First-principles data

r²SCAN predicts that La2Ru5Si4 (Fmmm) has a mean interband ε″ (800–2500 nm) of 29.
PBE0 gives a pair made of a missing gallium atom and an interstitial hydrogen atom in IGZO (InGaZnO4) (P2/m) (ordered alloy phase) (remark: the host may rearrange around v_Ga–H_i(+1)) a (+/2-) charge transition level above the VBM of 1.67 eV.
r²SCAN+rVV10 gives In3Te (Imma) a hyperbolic bandwidth of 0.00 eV and a mean interband ε″ (800–2500 nm) of 39.
r²SCAN predicts that NdFe4P12 (Im-3) has a Drude plasma energy ħΩ_p of 1.59 eV, a Fermi velocity vF (rms) of 1.72 ×10⁵ m/s and a λ × ρ0 of 38.9 ×10⁻¹⁶ Ω m².